DFT results

r2SCAN gives triclinic Cr2F5 (chromium(II,III) fluoride) (No. 2) a magnetic moment per atom of 1.00 Bohr magnetons per atom.
r2SCAN predicts that tetragonal Li2PmZn4 (No. 139) (remark: 4f moments left out) has a magnetic moment per atom of 0.00 Bohr magnetons per atom.
WC gives cubic perovskite potassium vanadium trifluoride (remark: not the ground state) a magnetic moment per atom of 0.60 Bohr magnetons per atom.
r2SCAN predicts that orthorhombic ZrTiB4 (No. 47) has a magnetic moment per atom of 0.00 Bohr magnetons per atom.
r2SCAN gives rhombohedral K3Cu3Sb2 (No. 166) a magnetic moment per atom of 0.00 Bohr magnetons per atom.
r²SCAN+U predicts that trigonal NaCuFe2O4 (No. 164) has a magnetic moment per atom of 0.00 Bohr magnetons per atom.
r2SCAN predicts that hexagonal ScMoC2 (No. 176) has a magnetic moment per atom of 0.00 Bohr magnetons per atom.
r2SCAN gives cubic BaSrPt (No. 216) a magnetic moment per atom of 0.00 Bohr magnetons per atom.
PBE predicts that rhombohedral Cs3LuCl6 (No. 167) has a magnetic moment per atom of 0.00 Bohr magnetons per atom.
r²SCAN+rVV10 predicts that trigonal LiTa2S4 (No. 164) has a magnetic moment per atom of 0.00 Bohr magnetons per atom.
r2SCAN gives orthorhombic Ba2LaGaO5 (No. 46) a magnetic moment per atom of 0.00 Bohr magnetons per atom.
r2SCAN predicts that rhombohedral CuFe(CN)2 (No. 160) has a magnetic moment per atom of 0.50 Bohr magnetons per atom.
r2SCAN predicts that Ba2VN3 (Cmce) has a magnetic moment per atom of 0.00 Bohr magnetons per atom.
r²SCAN+rVV10 gives tetragonal Ag2HgSiTe4 (No. 121) a magnetic moment per atom of 0.00 Bohr magnetons per atom.
r²SCAN+rVV10 predicts that orthorhombic K2ZnO2 (No. 72) has a magnetic moment per atom of 0.00 Bohr magnetons per atom.
r²SCAN+U gives orthorhombic CsVO3 (cesium metavanadate) (No. 57) a magnetic moment per atom of 0.00 Bohr magnetons per atom.
PBE gives monoclinic Hf2TiO6 (No. 15) a magnetic moment per atom of 0.00 Bohr magnetons per atom.
r2SCAN predicts that triclinic Cd6Ti6TeO20 (No. 1) has a magnetic moment per atom of 0.00 Bohr magnetons per atom.
r2SCAN predicts that hexagonal NaLi3Ge2 (No. 194) has a magnetic moment per atom of 0.00 Bohr magnetons per atom.
r2SCAN gives tetragonal InPaF6 (No. 84) a magnetic moment per atom of 0.00 Bohr magnetons per atom.
r2SCAN predicts that tetragonal Li2AuVS4 (No. 111) has a magnetic moment per atom of 0.00 Bohr magnetons per atom.
PBE predicts that orthorhombic Li2Rh3B2 (No. 55) has a magnetic moment per atom of 0.00 Bohr magnetons per atom.
r2SCAN predicts that orthorhombic Ba5SrSi2O10 (No. 42) has a magnetic moment per atom of 0.00 Bohr magnetons per atom.
r2SCAN gives orthorhombic CsKPdAs2 (No. 63) a magnetic moment per atom of 0.00 Bohr magnetons per atom.